NiScSbO5 [P3c1] by r2SCAN+U => atomic volume 11.0 Å^3/atom
brannerite-type zinc metavanadate [C2/m] by DFT (r2SCAN) => optical dielectric constant 5.31, ionic dielectric constant 13.6, refractive index (RI) 2.30, birefringence magnitude 0.273, sub-gap reflectivity R 0.156, electronic polarisability 14.1 Å³ per formula unit
anti-ReO3 copper nitride, point defect Sb_Cu, 1 in 24 by DFT (PBEsol) (remark: doubtful) => substitution energy E_sub 1.10 eV
α-boron oxide(01-11) [P3121], BO2 termination above O, from the bulk band edges by hybrid DFT (HSE06) => surface electron affinity χ 1.11 eV
ScInGaAl [Pmmm] by SevenNet-l3i5 (machine-learned potential) => enthalpy of formation -0.42 eV/atom
K2Bi8S13 [C2/m] by r2SCAN+rVV10 => enthalpy of formation -0.63 eV/atom
AlSiCN [P3m1] by derived from diffusion Monte Carlo on cohesion (with LDA's fixed nodes) and from the RPA on formation and cohesion (on r2SCAN's orbitals) => RPA underestimate of E_coh 0.30 eV/atom
CsGdO2 [P63/mmc] by DFT (r2SCAN) => electric field gradient (EFG) Vzz at cesium nuclei -23.6 ×10²¹ V/m², (Vxx − Vyy)/Vzz at the Cs site 0.00, absolute value of the nuclear quadrupole coupling constant of cesium 1.96 MHz, highest Cs NQR frequency 0.420 MHz, electric field gradient (EFG) Vzz at gadolinium nuclei 21.1 ×10²¹ V/m², (Vxx − Vyy)/Vzz at the Gd site 0.00
RbRhS2 [P-3m1] by DFT (PBEsol) => atomic volume 20.8 Å^3/atom
AuSb2/SiGe (110) stack by r2SCAN with HSE06 band edges (remark: this method failed its lab check) => n-type Schottky barrier 0.84 eV, p-type Schottky barrier 0.19 eV
Sc2CoPd [P4/mmm] by DFT (r2SCAN) => electric field gradient (EFG) Vzz at scandium nuclei 0.42 ×10²¹ V/m², (Vxx − Vyy)/Vzz at the Sc site 0.00, absolute value of the nuclear quadrupole coupling constant of scandium 2.26 MHz, highest Sc NQR frequency 0.483 MHz, electric field gradient (EFG) Vzz at cobalt nuclei 1.16 ×10²¹ V/m², (Vxx − Vyy)/Vzz at the Co site 0.00
Zn2In2S5 [R3m] by BLYP => enthalpy of formation -0.64 eV/atom